First-principles data

orthorhombic YIn2N3 (yttrium indium nitride) (Immm, #71) was studied in SevenNet-l3i5 (machine-learned potential), where its unit cell volume equals 163.9 Å³ and its number of formula units Z equals 2.

Within CHGNet 0.3.0 (machine-learned potential), PtAg3 (Pm-3m) is found to have a unit cell volume (4 atoms) of 68.58 Å³.